First-principles data

PBE+D3(BJ) predicts that ordered WS1.25Se0.75 in Pm has a cell volume of 219.8 Å³ and a number of atoms in the cell of 12.
r²SCAN gives SrBaGe4Sb4 in P2/m a cell volume of 295.9 Å³ and a number of formula units Z of 1.